Simulation summary

[r²SCAN+rVV10] C2/m CuAl(001) on Fm-3m YSe(100): work of separation = 1.71 J/m², shortest distance across = 2.52 Å, contact potential = 1.69 eV
[r²SCAN] Nb3NiAl2N (Fd-3m): states at the Fermi level per eV per atom of its element (Nb 4d) = 0.72, states at the Fermi level per eV per atom of its element (Ni 3d) = 0.69, states at the Fermi level per eV per atom of its element (Al 3p) = 0.13, states at the Fermi level per eV per atom of its element (N 2p) = 0.15
[r²SCAN] VPbTeO6 (P-31c): sizes of spin moments (with spin-orbit coupling, V) = 0.78 μB
[MACE-MPA-0 (machine-learned potential)] PbB2HfS6 (R-3): bulk modulus = 56 GPa
[r²SCAN+U] Ni7Ba2F18 (P-1): elastic constant (C45) = 1.9 GPa, elastic constant (C46) = 0.4 GPa, elastic constant (C56) = 3.2 GPa
[r²SCAN shifted to the HSE06 gap] FeCuSr2O3S (P4/nmm): refractive index at 589 nm (across c) = 2.38, refractive index at 589 nm (along c) = 2.26
[HSE06+D3(BJ)] H2HgF4 (C2/m) (remark: doubtful: it includes the strain energy of another functional's geometry): energy of formation = -1.58 eV/atom
[r²SCAN] RuNiSrB2 (I-4m2): states at the Fermi level = 0.12 per eV per atom